Computed values

formula & space group & functional & result \\
\hline
K2BiF5 & Pnma & DFT-r2SCAN & hole effective mass along [010] 3.2 m0; hole effective mass along c 20 m0; hole effective mass along the a axis 24 m0 \\
C$_5$H$_4$CaN$_2$O$_5$ & P2$_1$/c, No. 14 & r2SCAN+rVV10 & hole effective mass at 3° from the a axis 0.93 m0; hole effective mass along [010] 14 m0; effective mass of holes at 3° to the ab-plane normal 19 m0 \\
PbCuAsO$_4$ & P$\bar{1}$, No. 2 & DFT-r2SCAN & hole effective mass along [110] 6.1 m0; hole mass m$_h$ at 18 degrees from [10$\bar{1}$] 17 m0; hole mass m$_h$ at 10 degrees from [1$\bar{1}$1] 30 m0 \\
Ag6Mo10O33 & P-1 & DFT-r2SCAN & hole mass m$_h$ at 14 degrees from [11$\bar{1}$] 2.9 m0; hole mass m$_h$ at 23 degrees from [011] 7.5 m0; hole mass m$_h$ at 29 degrees from [1$\bar{1}$0] 24 m0 \\
RbTl$_2$CdCl$_5$ & Immm, No. 71 & r2SCAN+rVV10 & hole effective mass along c 0.40 m0; hole effective mass along [010] 1.1 m0; hole effective mass along the a axis 6.6 m0 \\
Fe$_3$Pa(BO$_3$)$_4$ & P1, No. 1 & r2SCAN+U & hole effective mass along the a axis 34 m0 \\
NaUBr$_4$ & C2/m, No. 12 & r2SCAN+rVV10 & hole effective mass along [010] 2.7 m0 \\
C$_{14}$H$_9$BrN$_2$ & P2$_1$, No. 4 & r2SCAN+rVV10 & hole effective mass at 17 degrees from the direction perpendicular to the bc plane 1.7 m0; hole effective mass along [010] 3.3 m0; m$_h$ at 17° to [001] 20 m0 \\
Ac$_2$H$_2$TeS & P$\bar{3}$m1, No. 164 & DFT-r2SCAN & m$_h$* (ab plane) 1.5 m0; hole effective mass along c 18 m0 \\
NaFeAs (sodium iron arsenide) & P4/nmm, No. 129 & DFT-r2SCAN & m$_h$* (ab plane) 0.62 m0; hole effective mass along c 13 m0 \\
YBiMoO6 & P-31c & DFT-r2SCAN & m$_h$* (ab plane) 0.50 m0; hole effective mass along c 0.72 m0 \\
CdAlRhS$_4$ & P4$_1$22, No. 91 & DFT-r2SCAN & m$_h$* (ab plane) 3.2 m0; hole effective mass along c 1.3 m0 \\
CoPdO3 & R-3 & r2SCAN+U & m$_h$* (ab plane) 4.9 m0; hole effective mass along c 14 m0 \\
sumanene (C$_{21}$H$_{12}$) & - & r2SCAN+rVV10 & hole effective mass along c 2.7 m0 \\
SrHf(AsO$_4$)$_2$ & P$\bar{3}$, No. 147 & DFT-r2SCAN & m$_h$* (ab plane) 3.6 m0; hole effective mass along c 6.6 m0 \\
InVTe$_3$ & P2$_1$/m, No. 11 & r2SCAN+rVV10 & hole mass m$_h$ at 4 degrees from [10$\bar{1}$] 1.1 m0; hole effective mass along [010] 1.6 m0; hole mass m$_h$ at 11 degrees from [101] 3.4 m0 \\
RbEuBr$_3$ & I4/mcm, No. 140 & r2SCAN+rVV10 & m$_h$* (ab plane) 18 m0; hole effective mass along c 25 m0 \\
Rb2Cr2SnSe6 & C2/m & r2SCAN+rVV10 & hole effective mass along [010] 0.54 m0; hole effective mass along the a axis 0.87 m0 \\
CsRb3Mg2Pb2 & Pm & DFT-r2SCAN & hole mass m$_h$ at 11 degrees from [10$\bar{1}$] 0.92 m0; hole effective mass along [010] 2.3 m0; hole mass m$_h$ at 12 degrees from [101] 4.8 m0 \\
Rb$_2$LiDyCl$_6$ & P2$_1$/c, No. 14 & r2SCAN+rVV10 & hole effective mass perpendicular to the ab plane 2.0 m0; hole effective mass along the a axis 2.9 m0; hole effective mass along [010] 3.0 m0 \\
PrLuO3 & Pnma & DFT-r2SCAN & hole effective mass along the a axis 1.5 m0; hole effective mass along [010] 2.2 m0; hole effective mass along c 2.7 m0 \\
Na$_3$NiSc$_2$O$_6$ & C2/m, No. 12 & r2SCAN+U & hole effective mass at 3° from the a axis 6.0 m0; hole effective mass along [010] 19 m0; effective mass of holes at 3° to the ab-plane normal 25 m0 \\
CaV2O4 & Fddd & r2SCAN+U & hole effective mass along c 5.3 m0; hole effective mass along [010] 8.0 m0 \\
TlCl$_3$ (thallium(III) chloride) & C2/m, No. 12 & r2SCAN+rVV10 & effective mass of holes at 5° to the ab-plane normal 1.9 m0; hole effective mass along [010] 4.6 m0; hole effective mass at 5° from the a axis 4.8 m0 \\
AgZn$_2$InS$_4$ & I$\bar{4}$2m, No. 121 & DFT-r2SCAN & m$_h$* (ab plane) 0.79 m0; hole effective mass along c 1.0 m0 \\
Cs$_5$NaBr$_6$ & C2/m, No. 12 & r2SCAN+rVV10 & hole effective mass along [10$\bar{1}$] 5.4 m0; hole effective mass along [010] 5.7 m0; hole mass m$_h$ at 2 degrees from [101] 5.8 m0 \\
C$_{15}$H$_{11}$Cl$_2$NO$_2$ & P$\bar{1}$, No. 2 & r2SCAN+rVV10 & hole effective mass along the a axis 1.1 m0; hole mass m$_h$ at 10 degrees from [1$\bar{1}$$\bar{1}$] 15 m0 \\
Pb$_2$PtBr$_8$ & C2/m, No. 12 & r2SCAN+rVV10 & hole effective mass perpendicular to the ab plane 1.1 m0; hole effective mass along [010] 1.6 m0; hole effective mass along the a axis 8.5 m0 \\
RbTlO2 & R-3m & DFT-r2SCAN & m$_h$* (ab plane) 1.6 m0; hole effective mass along c 4.3 m0 \\
NaSr$_2$SbO & P4/mmm, No. 123 & r2SCAN+rVV10 & m$_h$* (ab plane) 0.69 m0; hole effective mass along c 0.083 m0 \\
CsK3Ag2As2 & Pm & r2SCAN+rVV10 & hole effective mass along [010] 4.3 m0; hole mass m$_h$ at 15 degrees from [101] 4.6 m0; hole mass m$_h$ at 19 degrees from [10$\bar{1}$] 7.3 m0 \\
DyOF & R-3m & DFT-r2SCAN & m$_h$* (ab plane) 1.8 m0 \\